First-principles data

Os<sub>3</sub>ThP<sub>2</sub> (P6/mmm) by r²SCAN => lattice mismatch strain on AlN(0001) (best symmetry-preserving match) 3.7 %, MCIA on AlN(0001) (mismatch ≤ 2%) 109 Å², lattice mismatch strain with the AlN(0001) substrate at the best simple match 3.7 %